Computed values

r²SCAN + SOC run on CaBi2O(BO3)2 (Pnma, #62) finished: electronic band gap at the r2SCAN+SOC level = 3.21 eV